Computed values

At the HSE06 level, Pb2SeTe [C2/m] shows a unit cell volume of 510.2 Å³ and a number of formula units Z of 4.
At the r²SCAN+rVV10 level, Br2H2IRb [Cm] shows a conventional cell volume of 364.6 Å³ and a number of atoms in the cell of 12.
According to PBE, rock-salt barium selenide has a conventional cell volume (8 atoms) of 295.1 Å³.
According to r²SCAN+rVV10, Ge4SSe3 [Pm] has a cell volume of 183.3 Å³, a number of formula units Z of 1 and a volume per atom of 22.91 Å³.